Compound	Space group	Method	Remark	Result
Mn3As4	C2/m	r²SCAN	-	magnetic moment 9.22 μB per formula unit
tetragonal MgCd$_2$Sb$_6$	I4$_1$22	r2SCAN+rVV10	-	total spin moment 0.00 μB/formula unit
ScMnNiSi2	I-4m2	r²SCAN	-	total moment μ$_{tot}$ 0.00 μB per formula unit
L12 Ni$_3$Co	-	HSE12	-	total spin moment 4.21 μB/formula unit
PaVB4	Cmmm	r²SCAN	-	magnetic moment 0.00 μB per formula unit
4Ha-TaSe$_2$	-	r2SCAN+rVV10	-	total moment μ$_{tot}$ 0.8 μB per formula unit
orthorhombic FeCo$_7$	Cmmm	rMS-RPBEl	-	magnetic moment 15.05 μB per formula unit
orthorhombic Gd$_3$InS$_6$	Pnnm	r²SCAN	-	magnetic moment 0.00 μB/formula unit
tetragonal BaMo$_2$O$_7$	I4/mmm	r2SCAN+rVV10	-	total spin moment 0.00 μB/formula unit
Rh2Be15Ga2	P-6m2	PBE	-	magnetic moment 0.00 μB/formula unit
orthorhombic Ba$_3$Gd$_2$P$_4$S$_{16}$	Pbcn	PBEsol	in its own antiferromagnetic order	total magnetic moment 0.00 μB per formula unit
monoclinic HfZrNiP	P2$_1$/m	r²SCAN	-	magnetic moment per formula unit 0.00 μB
NiZrF6	Fm-3m	PBE	-	magnetic moment 0.00 μB/formula unit
MnAc2O4	I4/mmm	HSE06	other calculations of this phase find no net moment	net moment 4.72 μB/formula unit
monoclinic Ga$_5$C$_4$	P2/m	r²SCAN	-	magnetic moment 0.00 μB/formula unit
monoclinic FeCoNi$_2$B$_4$	Cm	PBE	another spin order may be lower	magnetic moment 1.25 μB/formula unit